crystal & symmetry & system & measured & method & remark & result \\
\hline
O12Sc6W & R-3, rhombohedral & - & - & HSE06 & - & theoretical least direct gap 4.84 eV \\
Al4CaPd2Y & Amm2, orthorhombic & - & - & r2SCAN & metallic, and in good metals electrons carry most of the heat & bulk over shear modulus 1.81; longitudinal sound speed 5.30 km/s; transverse sound speed 2.99 km/s; mean sound speed 3.32 km/s; Debye temperature 368 K; minimum lattice thermal conductivity 0.87 W/(m K) \\
AlCo2GaMn2Rh2 & P-4m2, tetragonal & 1 + 1 superlattice & - & LDA & - & magnetocrystalline anisotropy per volume (positive for an easy axis) 0.019 MJ/m³; orbital moment of the most magnetic element 0.033 μB; Poisson's ratio (Hill average) 0.312; longitudinal speed of sound in a polycrystal 6.309 km/s; transverse speed of sound in a polycrystal 3.300 km/s; elastic Debye temperature 481.0 K \\
Y4Ga2O9 & P21/c & - & - & r²SCAN+rVV10 & - & net moment 0.00 μB/atom \\
La4Mg2O12RuSr2 & I4/mmm, tetragonal & - & - & r2SCAN & - & quadrupole coupling size (Mg) 15.5 MHz; highest NQR line (Mg) 4.66 MHz \\
C11H7N & P2_1, monoclinic & - & - & r²SCAN+rVV10 shifted to the HSE06 gap & - & refractive index at 589 nm (along a) 1.76; refractive index at 589 nm (along b) 2.10; refractive index at 589 nm (perpendicular to the ab plane) 2.21 \\
AlBe2MnNb2 & Cmcm, orthorhombic & double counting: fixed, bands: r2scan, kelvin: 600 & - & r²SCAN+DMFT at 600 K with a fixed double counting & - & magnetic ions' share of the states at the poorer edge of the gap by DMFT, taken as 0 if there is no gap or a wide band sets it 0.00 % \\
LiMo2O6Ta & R3, rhombohedral & - & - & r²SCAN+U & - & theoretical least direct gap 2.97 eV; theoretical band gap with spin-orbit coupling 2.86 eV \\
InAlSe2 & C2/c & holes & - & r²SCAN+SOC & The undoped crystal's own electrons and holes change the coefficient by 10 μV/K or more up to 10¹⁸ per cm³ at 600 K and up to 10¹⁹ at 900 K, and the second set's often at heavier doping and lower temperature too. Those values, of which some even have their sign reversed, hang on the gap, and on giving electrons and holes the same relaxation time. r2SCAN usually makes a gap too narrow. HSE06 gives these bands a gap of 0.56 eV & Seebeck coefficient at 900 K (doping 1e+18 per cm³) -41 μV/K; Seebeck coefficient at 900 K (doping 1e+19 per cm³) 221 μV/K; Seebeck coefficient at 900 K (doping 1e+20 per cm³) 222 μV/K; Seebeck coefficient at 900 K (doping 1e+21 per cm³) 87 μV/K \\
Pd(110)/MgGeN2(010) & - & - & - & r²SCAN+rVV10 & this method failed a lab check: work of separation & work of separation 2.26 J/m² \\
witherite (BaCO3) & Pnma & K on Ba's site & - & r²SCAN with HSE06 band edges & further charges may be stable & unpaired electrons (charge 0) 1; unpaired electrons (charge -1) 0.00 \\
Zr3RuAl3Si2 & P-62m & - & - & r2SCAN & - & permittivity at 633 nm (ε1) 6.0; permittivity at 633 nm (ε2) 21 \\
AlS2Tl & C2/c, monoclinic & - & - & MACE-MPA-0 (machine-learned potential) & doubtful: it relaxed to a cell whose proportions differ from the given one's by over 8%; without LO-TO splitting & top optical phonon 452 cm-1 \\
Ag2Y & I4/mmm, tetragonal & - & - & r2SCAN & - & plasma energy 4.6 eV; root mean square Fermi speed 0.66 ×10⁶ m/s; states of both spins at Fermi level 0.39 per eV per atom; electron phonon coupling lambda 0.19; transport electron phonon coupling 0.20; phonon energy below which half of the transport coupling lies 11 meV \\
Ru2TaSi & I4/mmm & - & - & r2SCAN & - & colour CIELAB (L*) 76; colour CIELAB (a*) 0.00; colour CIELAB (b*) -5; colour CIELAB (C*) 5 \\
CdMgTe3Zn & Imm2, orthorhombic & - & - & PBEsol & - & lowest optical phonon at the zone centre (negative if imaginary) 36.21 cm⁻¹ \\
Cu2FeSnS4 & I-42m & - & - & r2SCAN & - & mean on site force constant (Cu) 63 N/m; mean on site force constant (Fe) 127 N/m; mean on site force constant (Sn) 195 N/m; mean on site force constant (S) 142 N/m \\
hexagonal Na3P & P63/mmc & - & a = 4.99 Å (Na3As type), density = 1.74 g/cm³ (hexagonal, calculated density) & HSE06 & - & lattice constant a 4.926 Å; lattice constant c 8.774 Å; density 1.800 g/cm³; mean distance to the nearest neighbour 2.871 Å \\
AuLa2Pd3Zn4 & P-4m2, tetragonal & - & - & r2SCAN & - & volume 19.7 Å³/atom \\
Ba4O12Sb3Sr & Im-3m, cubic & - & - & r2SCAN & - & states at the Fermi level per eV per atom of its element (Ba 5d) 0.003; states at the Fermi level per eV per atom of its element (Sr 4d) 0.052; states at the Fermi level per eV per atom of its element (Sb 5s) 0.27; states at the Fermi level per eV per atom of its element (Sb 5p) 0.042; states at the Fermi level per eV per atom of its element (O 2p) 0.080 \\
La2CoNiSi4 & Amm2 & - & - & r2SCAN & - & net moment 0.00 μB/atom \\
amorphous Co–Fe–P (59 at.% Co, 30 at.% Fe and 11 at.% P) & - & - & - & r2SCAN & a learned potential made the glass; some cells are partly ordered & density 8.08 g/cm³ \\
BaN10Si7 & Pc, monoclinic & - & - & r2SCAN & - & shear modulus 112 GPa; Young's modulus 278 GPa; Poisson ratio 0.24; density 3.69 g/cm³; hydrostatic bulk modulus 176 GPa; universal anisotropy index 0.17 \\
Mn2Cr(PO4)3 & C2/c & - & - & r²SCAN+U & - & effective density of valence states at 300 K 1e+20 per cm³; distance to the next valence band of its spin 0.29 eV; distance to the valence top of the other spin 0.03 eV \\